First-principles data

HgCu2SiSe2S2 (#42)
functional: r2SCAN+SOC
remark: The undoped crystal's own electrons and holes change the coefficient by 10 μV/K or more up to 10¹⁸ per cm³ at 600 K and up to 10¹⁹ at 900 K, and the second set's often at heavier doping and lower temperature too. Those values, of which some even have their sign reversed, hang on the gap, and on giving electrons and holes the same relaxation time. r2SCAN usually makes a gap too narrow. HSE06 gives these bands a gap of 1.30 eV
undoped thermopower at room temperature with ∇T along c: -584 μV/K
undoped thermopower at 600 K with ∇T along c: -273 μV/K
undoped thermopower at 900 K with ∇T along c: -169 μV/K

Al4Pd4La3 (#217)
functional: DFT-r2SCAN
density of states at the Fermi level: 1.08 per eV per atom

AlNi5P (#123)
functional: DFT-r2SCAN
ε_2 at 3 eV excluding the intraband (Drude) term: 10
ε_2 at 5 eV excluding the intraband (Drude) term: 6.7

ZnLaF5 (#15)
functional: DFT-r2SCAN
effective mass m_n* for electrons 9° away from the c axis: 1.1 m₀
conduction-band effective mass along b: 1.2 m₀
electron effective mass at 9° from the normal to the bc plane: 1.2 m₀

Ca2SeH2 (#139), using the Sr2SeH2 cell parameters
functional: PET-OMAD-S (machine-learned potential)
wavenumber of the lowest-lying optical phonon at the Brillouin zone centre (negative if imaginary): -68.08 cm⁻¹

corundum (Al2O3), chlorine incorporated on the oxygen sublattice adjacent to germanium incorporated on the aluminum sublattice
functional: DFT-HSE06
metastable E(+2/+1) - E_VBM: 4.96 eV
metastable E_CBM - E(+2/+1): 3.15 eV
metastable E(+1/0) - E_VBM: 4.46 eV
metastable E_CBM - E(+1/0): 3.64 eV

WRhPd (Imm2), spin-orbit: if heavy
functional: Ziman's formula (on r2SCAN's electron-phonon coupling, with PBEsol's spin-orbit correction)
phonon-limited TCR at room temperature (r2SCAN, including any SOC correction): 0.358 % per K

V3Ir/ZnO(10-10) Schottky junction
functional: r2SCAN with HSE06 band edges
remark: this method failed its lab check
electron barrier height: -0.11 eV
hole barrier height: 2.61 eV

Cr7GaCa8F40 (#2)
functional: r2SCAN+U
remark: the magnetic order is undecided
magnetic moment per atom: 0.1 μB/atom

Ag2RhBr6 (P-31m)
functional: r2SCAN+rVV10
minimum rhodium–bromine bond distance d_min: 2.49 Å
minimum silver–bromine bond distance d_min: 2.79 Å

FrIn4Br5 (C2/m)
functional: r2SCAN+rVV10
average Fr Bader charge: 0.84 e
average In Bader charge: 0.71 e
average Br Bader charge: -0.74 e

ZnCm2TiO6 (#14)
functional: DFT-r2SCAN
average Zn Bader charge: 1.36 e
⟨q_Bader⟩(Cm): 2.13 e
average Ti Bader charge: 2.31 e
average O Bader charge: -1.32 e